Compound	Symmetry	Functional	Result
Bi$_{2}$In$_{2}$Se$_{5}$	P$\bar{3}$m1, no. 164	r2SCAN+rVV10	ΔE$_{hull}$ 59 meV/atom; crystal binding energy relative to isolated atoms 3.14 eV/atom; DOS at E$_{F}$ 0.16 per eV per atom; γ$_{bare}$ 3.42 mJ/(mol K²); theoretical density 7.09 g/cm^3; heat of formation with spin-orbit effects included -0.436 eV/atom
SrHf$_{2}$N$_{3}$	Immm, no. 71	r²SCAN	ΔE$_{hull}$ 43 meV/atom; crystal binding energy relative to isolated atoms 6.49 eV/atom; DOS at E$_{F}$ 0.27 per eV per atom; γ$_{bare}$ 3.84 mJ/(mol K²); theoretical density 9.21 g/cm^3; heat of formation with spin-orbit effects included -1.678 eV/atom
Co$_{6}$GeSi	P4/mmm, no. 123	r²SCAN	ΔE$_{hull}$ 40 meV/atom; crystal binding energy relative to isolated atoms 4.72 eV/atom; DOS at E$_{F}$ 0.58 per eV per atom; γ$_{bare}$ 10.88 mJ/(mol K²); theoretical density 8.43 g/cm^3
TaMo$_{2}$Fe$_{9}$	R$\bar{3}$m, no. 166	r²SCAN	ΔE$_{hull}$ 212 meV/atom; crystal binding energy relative to isolated atoms 4.93 eV/atom; DOS at E$_{F}$ 0.80 per eV per atom; γ$_{bare}$ 22.7 mJ/(mol K²); theoretical density 9.34 g/cm^3; heat of formation with spin-orbit effects included 0.166 eV/atom
Li2MgPd2Sn2	R-3m	r²SCAN	ΔE$_{hull}$ 0.0 meV/atom; crystal binding energy relative to isolated atoms 3.40 eV/atom; DOS at E$_{F}$ 0.25 per eV per atom; γ$_{bare}$ 4.06 mJ/(mol K²); theoretical density 6.76 g/cm^3; heat of formation with spin-orbit effects included -0.601 eV/atom
HfTaIr$_{2}$	P4/mmm, no. 123	r²SCAN	ΔE$_{hull}$ 90 meV/atom; crystal binding energy relative to isolated atoms 7.90 eV/atom; DOS at E$_{F}$ 0.68 per eV per atom; γ$_{bare}$ 6.36 mJ/(mol K²); theoretical density 18.68 g/cm^3; heat of formation with spin-orbit effects included -0.768 eV/atom
Ca$_{5}$Sn$_{3}$F	I4/mcm, no. 140	r²SCAN	ΔE$_{hull}$ 0.0 meV/atom; crystal binding energy relative to isolated atoms 3.70 eV/atom; DOS at E$_{F}$ 0.58 per eV per atom; γ$_{bare}$ 12.24 mJ/(mol K²); theoretical density 3.83 g/cm^3; heat of formation with spin-orbit effects included -1.361 eV/atom
MgNi$_{4}$Ga$_{3}$	R$\bar{3}$m, no. 166	r²SCAN	ΔE$_{hull}$ 24 meV/atom; crystal binding energy relative to isolated atoms 3.96 eV/atom; DOS at E$_{F}$ 0.41 per eV per atom; γ$_{bare}$ 7.68 mJ/(mol K²); theoretical density 7.93 g/cm^3
Fe3ZnSb8	P2/m	r²SCAN	ΔE$_{hull}$ 114 meV/atom; crystal binding energy relative to isolated atoms 2.90 eV/atom; DOS at E$_{F}$ 0.33 per eV per atom; γ$_{bare}$ 9.4 mJ/(mol K²); theoretical density 7.61 g/cm^3; heat of formation with spin-orbit effects included 0.086 eV/atom
Hf3TaV8	P3m1	r²SCAN	ΔE$_{hull}$ 32 meV/atom; crystal binding energy relative to isolated atoms 5.37 eV/atom; DOS at E$_{F}$ 1.25 per eV per atom; γ$_{bare}$ 35.5 mJ/(mol K²); theoretical density 9.73 g/cm^3; heat of formation with spin-orbit effects included -0.008 eV/atom
YAg2Au4Al	R-3m	r²SCAN	ΔE$_{hull}$ 93 meV/atom; crystal binding energy relative to isolated atoms 3.81 eV/atom; DOS at E$_{F}$ 0.26 per eV per atom; γ$_{bare}$ 4.96 mJ/(mol K²); theoretical density 12.61 g/cm^3; heat of formation with spin-orbit effects included -0.418 eV/atom
CoNiRh$_{4}$	C2/m, no. 12	r²SCAN	ΔE$_{hull}$ 58 meV/atom; crystal binding energy relative to isolated atoms 5.14 eV/atom; DOS at E$_{F}$ 1.28 per eV per atom; γ$_{bare}$ 18.12 mJ/(mol K²); theoretical density 11.32 g/cm^3
YPdSb	P63mc	r²SCAN	ΔE$_{hull}$ 56 meV/atom; crystal binding energy relative to isolated atoms 4.78 eV/atom; DOS at E$_{F}$ 0.07 per eV per atom; γ$_{bare}$ 0.51 mJ/(mol K²); theoretical density 7.80 g/cm^3; heat of formation with spin-orbit effects included -1.185 eV/atom
Ti$_{5}$Ru	P4/mmm, no. 123	r²SCAN	ΔE$_{hull}$ 56 meV/atom; crystal binding energy relative to isolated atoms 5.19 eV/atom; DOS at E$_{F}$ 1.03 per eV per atom; γ$_{bare}$ 14.52 mJ/(mol K²); theoretical density 5.75 g/cm^3
Rh$_{2}$CdGa	P4/mmm, no. 123	r²SCAN	ΔE$_{hull}$ 0.0 meV/atom; crystal binding energy relative to isolated atoms 4.21 eV/atom; DOS at E$_{F}$ 0.32 per eV per atom; γ$_{bare}$ 3.00 mJ/(mol K²); theoretical density 10.84 g/cm^3
LaPd$_{2}$P	Cmcm, no. 63	r²SCAN	ΔE$_{hull}$ 122 meV/atom; crystal binding energy relative to isolated atoms 4.91 eV/atom; DOS at E$_{F}$ 0.66 per eV per atom; γ$_{bare}$ 6.24 mJ/(mol K²); theoretical density 8.08 g/cm^3